Simulation summary

With DFT-r2SCAN, we obtain for Ti3MoGa2 [P-3m1] (temperature: 1700, phases: both) a melting enthalpy ΔH$_m$ at 1700 K from first-principles molecular dynamics of 205.8 kJ/mol, a (V$_{liq}$ − V$_{cryst}$)/V$_{cryst}$ at T = 1700 K from ab initio MD of 6.8 %, a ρ$_{melt}$ at T = 1700 K from ab initio MD of 5.97 g/cm³, an electronic density of states at the Fermi level of the liquid at 1700 K from ab initio molecular dynamics of 0.99 per eV and atom and a DFT-MD volume of the crystalline solid at 1700 K of 16.44 A^3/atom.